Simulation summary

According to r²SCAN, triclinic As3 Fe2 P5 Si8 (space group P1) has a conventional cell volume of 299.0 Å³ and a number of atoms in the cell of 18.
At the LDA level, tetragonal Ga1 Ir2 Si1 Sr2 (space group P4mm) shows a conventional cell volume of 129.2 Å³ and a number of formula units Z of 1.
According to r²SCAN, rhombohedral Li1 O6 Sb1 Te1 (space group R3) has a conventional cell volume (hexagonal axes, 27 atoms) of 296.5 Å³.
At the SevenNet-0 (machine-learned potential) level, ZrGeO4 (space group Cmmm) shows a conventional cell volume of 138.0 Å³ and a number of atoms in the cell of 12.
According to r²SCAN, tetragonal Co1 Ru1 Si2 (space group P4/mmm) has a conventional cell volume (Z = 1) of 45.71 Å³ and a volume per atom of 11.43 Å³.
According to GGA-PBEsol, hexagonal pentatantalum trisilicide has a conventional cell volume of 252.1 Å³, a number of atoms in the cell of 16 and a volume per atom of 15.76 Å³.
According to r2SCAN+rVV10, C13H14N2O (space group P-1) has a conventional cell volume (Z = 2) of 519.0 Å³ and a volume per atom of 8.650 Å³.
According to r²SCAN, orthorhombic Br2 Cl2 Cs2 I2 Sn1 (space group Fmmm) has a conventional cell volume of 1392 Å³, a number of formula units Z of 4 and a volume per atom of 38.66 Å³.